DFT results

rock-salt LaSb (Fm-3m)
functional: r2SCAN
unit-cell volume: 282.7 Å³
number of formula units Z: 4

rhombohedral ordered Ba0.5Sr0.5F (R-3m)
functional: PBEsol
cell volume V (hexagonal axes, 12 atoms): 329.2 Å³
volume per atom: 27.43 Å³

BiSAt (P21/m)
functional: r2SCAN+rVV10
unit-cell volume: 217.1 Å³
number of formula units Z: 2
volume per atom: 36.19 Å³

InGaSb2 (P3m1)
functional: SevenNet-0 (machine-learned potential)
unit cell volume: 133.1 Å³
number of atoms in the cell: 4

monoclinic AgBi2TaS6 (P21)
functional: r2SCAN+rVV10
volume of the unit cell: 937.6 Å³
number of formula units Z: 4

monoclinic NiPS3 (C2/m)
functional: PBE+D3(BJ)
remark: not the ground state
cell volume V (20 atoms): 355.1 Å³

cubic MgZrNi2 (Fm-3m)
functional: r2SCAN+rVV10
cell volume (16 atoms): 237.1 Å³

ScInN2 (Cmmm)
functional: PBE
unit cell volume (24 atoms): 294.4 Å³

orthorhombic LiCuAg2Cl4 (Fmm2)
functional: LDA
volume of the unit cell: 681.9 Å³
number of formula units Z: 4
volume per atom: 21.31 Å³

Mg2Cu3Zn (P63/mmc)
functional: PBEsol
volume of the unit cell (Z = 2): 170.9 Å³

tetragonal HfMn2Sb2 (I4/mmm)
functional: r2SCAN
unit-cell volume (Z = 2): 202.0 Å³

orthorhombic YSc2AlN4 (Cmme)
functional: PBEsol
cell volume (32 atoms): 366.9 Å³

tetragonal ordered Hf0.25Zr0.75O2 (I-42m)
functional: PET-OMat-S (machine-learned potential)
cell volume (24 atoms): 275.5 Å³

L12-ordered NiPt3
functional: HSE06
remark: doubtful
unit cell volume: 57.56 Å³
number of formula units Z: 1

trigonal MgHf2CN2 (P-3m1)
functional: HSE06
unit-cell volume (6 atoms): 70.14 Å³
volume per atom: 11.69 Å³

PtPb2 (I4/mcm)
functional: PET-OMat-S (machine-learned potential)
volume of the conventional unit cell (Z = 4): 293.7 Å³